First-principles data

formula & space group & theory & remark & result \\
\hline
Pb2FeNbO6 & P4/mmm & DFT (PBEsol) & another spin order may be lower & magnetic moment per formula unit 3.38 μB \\
KNaZn$_3$O$_4$ & Cm & r2SCAN meta-GGA & - & total magnetic moment 0.00 μB/formula unit \\
LiAuZn$_2$ & Fm-3m & r2SCAN meta-GGA & - & net moment 0.00 μB per formula unit \\
TlNiO$_3$ & R3 & r²SCAN+U & - & magnetic moment 1.0 μB per formula unit \\
La$_6$PtP$_2$S$_3$ & C2/m & r²SCAN+rVV10 & - & total magnetic moment 0.40 μB per formula unit \\
LiPrTl$_2$ & R-3m & DFT (PBE) & - & total spin moment per formula unit 0.00 μB \\
Ni$_2$GaAlS$_5$ & R3m & r²SCAN+rVV10 & - & net magnetic moment per formula unit 0.28 μB \\
Nb$_3$Zn & Pm-3n & r2SCAN meta-GGA & - & total spin moment 0.00 μB per formula unit \\
MnAlPb & Pnma & HSEsol & another spin order may be lower & net magnetic moment 3.93 μB per formula unit \\
Pb2SnIF5 & Cm & r2SCAN meta-GGA & - & total spin moment per formula unit 0.00 μB \\
LiCa$_4$B$_3$N$_6$ & Im-3m & r2SCAN meta-GGA & - & magnetic moment 0.00 μB per formula unit \\
scacchite (MnCl$_2$) & R-3m & r²SCAN+D3 & D3 may have made this false; in its own antiferromagnetic order & magnetic moment 0.00 μB per formula unit \\